Calculations on GePTa₄ [P4/mcc, no. 124] with r2SCAN yield a resistivity times mean free path along worst axis of 21.4 ×10⁻¹⁶ Ω m². Calculations on Sr₃InO (strontium indium oxide) [C2/c, no. 15] with r2SCAN+rVV10 yield a resistivity times mean free path along worst axis of 246 ×10⁻¹⁶ Ω m². Calculations on the Y-Ni-Rh compound Y₂NiRh₂ [Immm, no. 71] with r2SCAN yield a resistivity times mean free path along worst axis of 26.1 ×10⁻¹⁶ Ω m². Calculations on TiO [Pm] with r2SCAN+U yield a resistivity times mean free path along worst axis of 215 ×10⁻¹⁶ Ω m². Calculations on LaRh₄B (lanthanum rhodium boride) [P6/mmm, no. 191] with r2SCAN yield a resistivity times mean free path along worst axis of 14.5 ×10⁻¹⁶ Ω m². Calculations on the Y-Cu-Zn compound Y₃Cu₄Zn₄ [Immm, no. 71] with r2SCAN yield a resistivity times mean free path along worst axis of 17.0 ×10⁻¹⁶ Ω m². With r2SCAN, we obtain for the Hf-Ni-Pd-Pt compound HfNiPdPt [Pmmm, no. 47] a resistivity times mean free path along worst axis of 61.7 ×10⁻¹⁶ Ω m². Calculations on the Ac-Ag compound AcAg₂ [P6/mmm, no. 191] with r2SCAN yield a resistivity times mean free path along worst axis of 22.1 ×10⁻¹⁶ Ω m². With r2SCAN, we obtain for Ni2ZrGa [P63/mmc] a resistivity times mean free path along worst axis of 14.9 ×10⁻¹⁶ Ω m². Calculations on 1T-Se₂Ti [P3̄m1, no. 164] with r2SCAN+rVV10 yield a resistivity times mean free path along worst axis of 271 ×10⁻¹⁶ Ω m². Calculations on the Fe-Pt compound Fe₂Pt₃ [Fdd2, no. 43] with r2SCAN yield a resistivity times mean free path along worst axis of 16.1 ×10⁻¹⁶ Ω m² and a spin polarisation of current of 71 %. Calculations on the Ba-Ir-Au compound Ba₈IrAu₃ [C222, no. 21] with r2SCAN yield a resistivity times mean free path along worst axis of 64.6 ×10⁻¹⁶ Ω m².